Simulation summary

r²SCAN gives Er2SiO4Se (space group Pbcm, #57) a √⟨u_a²⟩ of Er at 298 K of 0.069 Å, an rms vibrational amplitude of Er in the b direction at 298 K of 0.067 Å, a r.m.s. amplitude of thermal vibration of Er along the c-axis at T = 298 K of 0.080 Å, a √⟨u_a²⟩ of Si at 298 K of 0.056 Å, an rms vibrational amplitude of Si in the b direction at 298 K of 0.060 Å and a r.m.s. amplitude of thermal vibration of Si along the c-axis at T = 298 K of 0.060 Å.

r²SCAN predicts that LiCa2SiN3 (space group P2_1/c, #14) has a √⟨u_a²⟩ of Li at 298 K of 0.143 Å, an rms vibrational amplitude of Li in the b direction at 298 K of 0.105 Å, a r.m.s. amplitude of thermal vibration of Li along the c-axis at T = 298 K of 0.093 Å, a √⟨u_a²⟩ of Ca at 298 K of 0.084 Å, an rms vibrational amplitude of Ca in the b direction at 298 K of 0.086 Å and a r.m.s. amplitude of thermal vibration of Ca along the c-axis at T = 298 K of 0.094 Å.

r²SCAN gives Sr2LaCu2GaO7 (space group Ima2) a √⟨u_a²⟩ of Cu at 298 K of 0.089 Å, an rms vibrational amplitude of Cu in the b direction at 298 K of 0.062 Å, a r.m.s. amplitude of thermal vibration of Cu along the c-axis at T = 298 K of 0.061 Å, a √⟨u_a²⟩ of Ga at 298 K of 0.065 Å, an rms vibrational amplitude of Ga in the b direction at 298 K of 0.078 Å and a r.m.s. amplitude of thermal vibration of Ga along the c-axis at T = 298 K of 0.076 Å.

r²SCAN gives Mg2ZnP2 (space group P3m1, #156) a r.m.s. amplitude of thermal vibration of Mg along the c-axis at T = 298 K of 0.105 Å, an rms displacement of Mg perpendicular to c at 298 K of 0.112 Å, a r.m.s. amplitude of thermal vibration of Zn along the c-axis at T = 298 K of 0.126 Å, an rms displacement of Zn perpendicular to c at 298 K of 0.097 Å, a r.m.s. amplitude of thermal vibration of P along the c-axis at T = 298 K of 0.092 Å and an rms displacement of P perpendicular to c at 298 K of 0.088 Å.

r²SCAN gives KPO3NH3 (space group P21/c) a √⟨u_a²⟩ of K at 298 K of 0.133 Å, an rms vibrational amplitude of K in the b direction at 298 K of 0.123 Å, a r.m.s. amplitude of thermal vibration of K along the c-axis at T = 298 K of 0.137 Å, a √⟨u_a²⟩ of P at 298 K of 0.099 Å, an rms vibrational amplitude of P in the b direction at 298 K of 0.115 Å and a r.m.s. amplitude of thermal vibration of P along the c-axis at T = 298 K of 0.104 Å.

r²SCAN gives GaPO4 (space group C222_1, #20) a √⟨u_a²⟩ of Ga at 298 K of 0.096 Å, an rms vibrational amplitude of Ga in the b direction at 298 K of 0.098 Å, a r.m.s. amplitude of thermal vibration of Ga along the c-axis at T = 298 K of 0.095 Å, a √⟨u_a²⟩ of P at 298 K of 0.093 Å, an rms vibrational amplitude of P in the b direction at 298 K of 0.090 Å and a r.m.s. amplitude of thermal vibration of P along the c-axis at T = 298 K of 0.093 Å.

r²SCAN predicts that Ba2BiVO6 (space group Cmc2_1, #36) has a √⟨u_a²⟩ of V at 298 K of 0.104 Å, an rms vibrational amplitude of V in the b direction at 298 K of 0.114 Å, a r.m.s. amplitude of thermal vibration of V along the c-axis at T = 298 K of 0.099 Å, a √⟨u_a²⟩ of O at 298 K of 0.141 Å, an rms vibrational amplitude of O in the b direction at 298 K of 0.149 Å and a r.m.s. amplitude of thermal vibration of O along the c-axis at T = 298 K of 0.129 Å.

r²SCAN gives Cu2MnHfS4 (space group I-42m) a r.m.s. amplitude of thermal vibration of Cu along the c-axis at T = 298 K of 0.173 Å, an rms displacement of Cu perpendicular to c at 298 K of 0.139 Å, a r.m.s. amplitude of thermal vibration of Mn along the c-axis at T = 298 K of 0.125 Å, an rms displacement of Mn perpendicular to c at 298 K of 0.127 Å, a r.m.s. amplitude of thermal vibration of Hf along the c-axis at T = 298 K of 0.104 Å and an rms displacement of Hf perpendicular to c at 298 K of 0.101 Å.